Q: What does r2SCAN+U give for triclinic B2 Cr2 O5 [P-1]?
A: The cell volume is 187.4 Å³ and the number of atoms in the cell is 18.

Q: What does MACE-MPA-0 (machine-learned potential) give for tetragonal Ag1 Pd2 W1 [P4/mmm]?
A: The unit cell volume is 64.18 Å³, the number of atoms in the cell is 4 and the volume per atom is 16.04 Å³.

Task: estimate the r2SCANh result for wurtsalt ZnZrN2 [P3m1].
Answer: unit cell volume (4 atoms) 48.92 Å³

Q: What does r²SCAN give for rhombohedral La1 Se1 Te1 Tl1 [R3m]?
A: The unit cell volume (hexagonal axes, 12 atoms) is 423.6 Å³ and the volume per atom is 35.30 Å³.

Task: estimate the SevenNet-0 (machine-learned potential) result for Au3CuIn2 [P3m1] (remark: doubtful: it relaxed to a cell whose proportions differ from the given one's by over 8%).
Answer: unit cell volume (6 atoms) 118.1 Å³

Task: estimate the SevenNet-0 (machine-learned potential) result for tetragonal Al4 Ni3 Ti1 [I4/mmm].
Answer: unit cell volume 210.4 Å³ and number of atoms in the cell 16

Q: What does r²SCAN give for trigonal Cr3 La5 O18 Tc3 [P3]?
A: The unit cell volume is 359.6 Å³, the number of atoms in the cell is 29 and the volume per atom is 12.40 Å³.

Q: What does r²SCAN give for Pd [Fm-3m]?
A: The cell volume V is 59.97 Å³ and the number of atoms in the cell is 4.

Task: estimate the rVV10 result for SnGeBi2Te5 [R3m].
Answer: cell volume (hexagonal axes) 936.9 Å³, number of formula units Z 3 and volume per atom 34.70 Å³

Task: estimate the HSE result for hexagonal Ni1 Sn1 [P6/mmm].
Answer: volume of the unit cell (Z = 3) 101.4 Å³ and volume per atom 16.90 Å³

Q: What does GGA-PBEsol give for tetragonal Ba2 Fe1 Mn1 O6 [P4/mmm]?
A: The unit cell volume is 119.3 Å³, the number of formula units Z is 1 and the volume per atom is 11.93 Å³.

Q: What does SevenNet-0+D3(BJ) (machine-learned potential) give for triclinic Ge3 O16 Si1 Sr8 [P1]?
A: The unit cell volume (28 atoms) is 414.7 Å³.

Q: What does MACE-MPA-0 (machine-learned potential) give for cubic In3 La1 [Pm-3m]?
A: The cell volume is 110.1 Å³ and the number of atoms in the cell is 4.

Q: What does r²SCAN give for monoclinic Al19 Cu6 S32 [Cm]?
A: The cell volume is 2297 Å³ and the number of atoms in the cell is 114.

Task: estimate the r²SCAN result for HfTaW2C4 [P-3m1].
Answer: unit cell volume (Z = 1) 87.44 Å³ and volume per atom 10.93 Å³

Q: What does LDA give for rhombohedral rhenium trichloride [R-3m]?
A: The unit-cell volume (hexagonal axes) is 1763 Å³ and the number of formula units Z is 18.